crystal & space group & theory & result \\
\hline
LaPdGa$_2$Al & I$\bar{4}$m2 & r²SCAN & E$_{hull}$ 89 meV per atom; cohesive energy per atom 4.23 eV atom⁻¹; N(E$_F$) 0.43 per eV per atom; γ$_{bare}$ 5.05 mJ/(mol K²); D$_{calc}$ 6.94 g/cm^3 \\
Sc$_4$Ni$_2$RhAu & R$\bar{3}$m & r²SCAN & E$_{hull}$ 33 meV per atom; cohesive energy per atom 4.97 eV atom⁻¹; N(E$_F$) 0.62 per eV per atom; γ$_{bare}$ 11.60 mJ/(mol K²); D$_{calc}$ 7.33 g/cm^3; formation energy with SOC -0.696 eV atom⁻¹ \\
Pd$_4$AgAu & Cmmm & r²SCAN & E$_{hull}$ 14 meV per atom; cohesive energy per atom 3.84 eV atom⁻¹; N(E$_F$) 0.96 per eV per atom; γ$_{bare}$ 13.56 mJ/(mol K²); D$_{calc}$ 12.88 g/cm^3; formation energy with SOC -0.059 eV atom⁻¹ \\
MnFeCo$_{14}$ & Cmmm & r²SCAN & E$_{hull}$ 2 meV per atom; cohesive energy per atom 4.69 eV atom⁻¹; N(E$_F$) 0.83 per eV per atom; γ$_{bare}$ 31.2 mJ/(mol K²); D$_{calc}$ 8.70 g/cm^3 \\
Ta$_3$Te$_4$ & C2/m & r²SCAN & E$_{hull}$ 140 meV per atom; cohesive energy per atom 4.97 eV atom⁻¹; N(E$_F$) 0.47 per eV per atom; γ$_{bare}$ 7.70 mJ/(mol K²); D$_{calc}$ 10.35 g/cm^3; formation energy with SOC -0.259 eV atom⁻¹ \\
Ta$_2$Mn$_3$Sn & P6$_3$/mmc & r²SCAN & E$_{hull}$ 56 meV per atom; cohesive energy per atom 4.86 eV atom⁻¹; N(E$_F$) 0.55 per eV per atom; γ$_{bare}$ 7.80 mJ/(mol K²); D$_{calc}$ 11.27 g/cm^3; formation energy with SOC -0.052 eV atom⁻¹ \\
HfZr$_2$IrAu$_2$In$_3$ & Amm2 & r²SCAN & E$_{hull}$ 84 meV per atom; cohesive energy per atom 4.90 eV atom⁻¹; N(E$_F$) 0.48 per eV per atom; γ$_{bare}$ 10.08 mJ/(mol K²); D$_{calc}$ 11.84 g/cm^3; formation energy with SOC -0.602 eV atom⁻¹ \\
Ti$_6$CoPd$_5$ & C2/m & r²SCAN & E$_{hull}$ 47 meV per atom; cohesive energy per atom 4.93 eV atom⁻¹; N(E$_F$) 0.89 per eV per atom; γ$_{bare}$ 25.1 mJ/(mol K²); D$_{calc}$ 7.99 g/cm^3 \\